r2SCAN meta-GGA gives Si3Sr2Zn2 (#63) an ε″ (interband, 0.5 eV) of 29, an ε″ (interband, 0.75 eV) of 20, an ε″ (interband, 1 eV) of 14, an ε″ (interband, 1.25 eV) of 13, an ε″ (interband, 1.5 eV) of 15 and an ε″ (interband, 2 eV) of 16.

r2SCAN meta-GGA gives Au4La3Sr (#123) a total DOS at the Fermi energy calculated with SOC of 0.76 per eV per atom.